r2SCAN+U predicts that MnFe2F6 (manganese iron fluoride) (P42/mnm) has a hole effective mass in the ab plane of 13 m₀ and a hole mass parallel to the c-axis of 49 m₀.

r2SCAN+rVV10 gives Cs6BaBr8 (cesium barium bromide) (R-3) a hole effective mass in the ab plane of 7.9 m₀.

r2SCAN+rVV10 predicts that KBiHgS3 (P21/m) has a hole effective mass along [010] of 0.46 m₀, an effective hole mass along a direction tilted 12° from the normal to the b–c plane of 8.6 m₀ and a hole effective mass at 12° from the c axis of 28 m₀.

r2SCAN+rVV10 gives CdSb2H4F16 (P-1) an effective hole mass 22° away from the [1−10] direction of 4.6 m₀, a hole effective mass at 18° from the c* axis of 9.2 m₀ and an effective hole mass 21° away from the [110] direction of 29 m₀.